At the r2SCAN level, La2Ni9Ge (Cmmm) shows an energy above hull of 0.0 meV/atom, a cohesive energy of 4.80 eV/atom, a states at Fermi level of 0.68 per eV per atom, an unenhanced Sommerfeld coefficient of 19.3 mJ/(mol K²) and a density of 8.55 g/cm³.

According to PBEsol+DMFT, tetragonal AgCrRh₆ (P4/mmm, tetragonal) has an electronic heat capacity coefficient γ of 30.264 mJ/(mol K²).